First-principles data

Compound & Symmetry & Theory & Result \\
\hline
CsCl-type RhAl & - & r²SCAN & ρ$_{ph}$(300 K) along the best-conducting direction (r2SCAN) 4.22 uOhm cm; resistivity anisotropy ρ$_{max}$/ρ$_{min}$ (r2SCAN) 1.00; phonon-limited resistivity at 77 K from the Ziman formula (r2SCAN) 0.48 uOhm cm; r2SCAN relative temperature coefficient of the electron-phonon resistivity, d(ln ρ)/dT, at 300 K 0.391 % per K; electron transport lifetime τ$_{tr}$ at 300 K (Drude model, r2SCAN) 46.8 fs; Drude plasma frequency calculated with r2SCAN 4.97 eV \\
Ti2B2C & R-3m & r²SCAN & ρ$_{ph}$(300 K) along the best-conducting direction (r2SCAN) 6.40 uOhm cm; resistivity anisotropy ρ$_{max}$/ρ$_{min}$ (r2SCAN) 1.05; phonon-limited resistivity at 77 K from the Ziman formula (r2SCAN) 0.17 uOhm cm; r2SCAN relative temperature coefficient of the electron-phonon resistivity, d(ln ρ)/dT, at 300 K 0.564 % per K; Drude relaxation time at 300 K 51.2 fs; Drude plasma frequency calculated with r2SCAN 3.80 eV \\
hexagonal Y$_2$Rh$_9$B$_6$ & P6/mmm & r²SCAN & ρ$_{ph}$(300 K) along the best-conducting direction (r2SCAN) 10.55 uOhm cm; resistivity anisotropy ρ$_{max}$/ρ$_{min}$ (r2SCAN) 1.17; phonon-limited resistivity at 77 K from the Ziman formula (r2SCAN) 1.56 uOhm cm; r2SCAN relative temperature coefficient of the electron-phonon resistivity, d(ln ρ)/dT, at 300 K 0.407 % per K; electron transport lifetime τ$_{tr}$ at 300 K (Drude model, r2SCAN) 32.8 fs; Drude plasma frequency calculated with r2SCAN 3.57 eV \\
hexagonal ScSe & P6$_3$/mmc & r²SCAN & ρ$_{ph}$(300 K) along the best-conducting direction (r2SCAN) 23.27 uOhm cm; resistivity anisotropy ρ$_{max}$/ρ$_{min}$ (r2SCAN) 1.94; Ziman resistivity ρ$_e$-ph at T = 77 K 4.77 uOhm cm; r2SCAN relative temperature coefficient of the electron-phonon resistivity, d(ln ρ)/dT, at 300 K 0.369 % per K; electron transport lifetime τ$_{tr}$ at 300 K (Drude model, r2SCAN) 11.1 fs; Drude plasma frequency calculated with r2SCAN 3.59 eV \\